DFT results

Compound & Symmetry & Functional & Result \\
\hline
CsRb$_{2}$I$_{3}$ & P$\bar{3}$m1 & N12 & cell volume (Z = 1) 323.5 Å³; volume per atom 53.91 Å³ \\
α-indium(I) chloride & - & HSEsol & cell volume (64 atoms) 1795 Å³ \\
HfZr$_{3}$N$_{4}$ & R$\bar{3}$m & GGA-PBEsol & cell volume (hexagonal axes) 280.6 Å³; number of formula units Z 3; volume per atom 11.69 Å³ \\
MgAgBi & F$\bar{4}$3m & r²SCAN & cell volume (12 atoms) 297.3 Å³ \\